Formula	Space group	Method	Result
GaInS2	#187	DFT-LDA	unit cell volume 182.7 Å³; number of atoms in the cell 8; volume per atom 22.84 Å³
CaPt5Zn2	I4/mmm	r2SCAN meta-GGA	cell volume (16 atoms) 249.1 Å³